Computed values

| crystal | symmetry | system | method | result |
|---|---|---|---|---|
| LiNH₇B | Pnma, No. 62 | sulfur-on-nitrogen substitution (S(N)) | hybrid DFT (HSE06) | transition level ε(1+/1−) measured from the VBM 3.91 eV; transition level ε(1+/1−) measured down from the CBM 3.47 eV |
| β-Mg2P2O7 | C2/m | C on O's site, site 2c at 0 0 0.5 | hybrid DFT (HSE06) | transition level ε(2+/1+) measured from the VBM 1.27 eV; transition level ε(2+/1+) measured down from the CBM 6.23 eV; transition level ε(1+/0) measured from the VBM 2.68 eV; transition level ε(1+/0) measured down from the CBM 4.81 eV; transition level ε(0/1−) measured from the VBM 2.83 eV; transition level ε(0/1−) measured down from the CBM 4.66 eV |